DFT results

PBEsol gives tetragonal SrBa3S4 (P4/mmm, No. 123) a conventional cell volume of 245.5 Å³ and a number of formula units Z of 1. PBE predicts that cubic V4Mo3Sn (Im-3m, No. 229) has a unit cell volume of 241.4 Å³ and a number of formula units Z of 2. r²SCAN+rVV10 predicts that Lu3MgAs3Te (P4/nmm) has a cell volume (Z = 4) of 750.1 Å³. r2SCAN predicts that rhombohedral CsTaF6 (cesium hexafluorotantalate) (R-3, No. 148) has a volume of the conventional unit cell (hexagonal axes) of 435.6 Å³ and a number of formula units Z of 3. MACE-MPA-0 (machine-learned potential) gives orthorhombic Cu2Co2In3Sn (Pmm2, No. 25) a cell volume V (Z = 1) of 139.8 Å³. HSE06 predicts that tetragonal InAlTe2 (I4/mcm, No. 140) has a unit cell volume of 495.2 Å³, a number of atoms in the cell of 16 and a volume per atom of 30.95 Å³. PET-OMat-S (machine-learned potential) gives monoclinic Co2Cu2In3Al3 (Pm, No. 6) a conventional cell volume of 164.8 Å³ and a number of formula units Z of 1. PET-OMAD-S (machine-learned potential) predicts that tetragonal AuInGa4Se8 (P-42m, No. 111) has a unit cell volume (Z = 1) of 344.1 Å³. PBEsol gives tetragonal NpCu2Ge2 (I4/mmm, No. 139) a unit cell volume of 163.1 Å³ and a number of formula units Z of 2. r2SCAN predicts that orthorhombic ScIr2RhB2 (Cmmm, No. 65) has a volume of the conventional unit cell (Z = 2) of 153.1 Å³. LDA predicts that cubic perovskite lead zirconate has a unit-cell volume (5 atoms) of 69.72 Å³. r2SCAN predicts that orthorhombic NbPd2Pt (Pmmn, No. 59) has a unit cell volume of 123.5 Å³ and a number of atoms in the cell of 8. SevenNet-l3i5 (machine-learned potential) predicts that tetragonal TiWPtAl (P4mm, No. 99) has a unit cell volume of 61.73 Å³ and a number of formula units Z of 1. PET-OMat-S (machine-learned potential) gives hexagonal SrPtAs (P6_3/mmc, No. 194) a volume of the unit cell of 145.3 Å³, a number of formula units Z of 2 and a volume per atom of 24.22 Å³. rSCAN gives tetragonal TaRu2Co (P4/mmm, No. 123) a unit cell volume of 54.56 Å³ and a number of atoms in the cell of 4. PET-OMAD-S (machine-learned potential) gives tetragonal Lu4CS3 (I4/mmm, No. 139) a unit cell volume (Z = 2) of 288.9 Å³. PBEsol gives rhombohedral BiVF6 (R-3, No. 148) (remark: doubtful: two programs disagree under PBEsol) a unit cell volume (hexagonal axes, Z = 3) of 380.2 Å³. PBE predicts that tetragonal K2IBr (P4/mmm, No. 123) has a unit cell volume of 146.9 Å³ and a number of formula units Z of 1. r2SCAN gives trigonal Ru3P2 (P-3m1, No. 164) a volume of the conventional unit cell of 68.79 Å³, a number of formula units Z of 1 and a volume per atom of 13.76 Å³. PBEsol gives GaAlS3 (Pnma) a cell volume V (Z = 4) of 411.0 Å³. rev-vdW-DF2 predicts that NbSeS (P-3m1) has a unit cell volume (Z = 4) of 248.0 Å³. MACE-MPA-0 (machine-learned potential) predicts that MgZn3Se2Te2 (Pm) has a unit cell volume of 221.0 Å³ and a number of atoms in the cell of 8. PBEsol gives NaSe (Cmce) a volume of the unit cell of 373.1 Å³ and a number of atoms in the cell of 16. PBEsol gives Zn2TiSnO6 (R3) a volume of the unit cell (hexagonal axes, 30 atoms) of 321.1 Å³.